Computed values

Formula  Space group  Functional  Result
trigonal Cs3NaHg2H8  P-3m1, No. 164  r²SCAN  unit-cell volume 296.5 Å³; number of formula units Z 1
Y2AuCuGe2  P3m1  PET-OMAD-S (machine-learned potential)  unit-cell volume 115.8 Å³; number of formula units Z 1; volume per atom 19.30 Å³
B33 HfNi  -  r2SCAN+rVV10  unit-cell volume (Z = 4) 126.5 Å³
KB6  Pm-3m  r²SCAN  unit-cell volume 74.55 Å³; number of atoms in the cell 7
orthorhombic NaCrRhO4  Imma, No. 74  PBE+U  unit-cell volume 336.6 Å³; number of atoms in the cell 28
tetragonal MgCdSi2As4  I-4, No. 82  PET-MAD-S 1.6 (machine-learned potential)  unit-cell volume 379.0 Å³; number of formula units Z 2
cubic RuPtAgTa  F-43m, No. 216  r²SCAN  unit-cell volume 251.6 Å³; number of atoms in the cell 16
rhombohedral GeNbCSn  R3m, No. 160  LDA  unit-cell volume (hexagonal axes, 12 atoms) 223.5 Å³
InGa2P3  P3m1  PBEsol+D3(BJ)  unit-cell volume (6 atoms) 129.5 Å³
L12 CuPt3  Pm-3m, No. 221  PET-OMAD-S (machine-learned potential)  unit-cell volume (Z = 1) 56.61 Å³
chalcopyrite AuInTe2  -  r2SCAN+rVV10  unit-cell volume (16 atoms) 525.8 Å³
orthorhombic In3VO4  Imm2, No. 44  PBEsol  unit-cell volume 285.7 Å³; number of formula units Z 2; volume per atom 17.85 Å³
orthorhombic K2MnTiS4  Fddd, No. 70  r2SCAN+rVV10  unit-cell volume (64 atoms) 1700 Å³
triclinic BaBi7V8O32  P1, No. 1  r²SCAN  unit-cell volume (Z = 2) 1308 Å³
NaTaS3  R3c  PBEsol  unit-cell volume (hexagonal axes, Z = 6) 622.3 Å³; volume per atom 20.74 Å³
trigonal CoNi4Al5  P3m1, No. 156  LDA  unit-cell volume 120.9 Å³; number of atoms in the cell 10